Q: What does r²SCAN give for BiBr2Ca8PTe4 (C222, no. 21)?
A: The cell volume (Z = 2) is 990.6 Å³.

Task: estimate the MS2 result for B2 LaMg.
Answer: cell volume 61.17 Å³ and number of formula units Z 1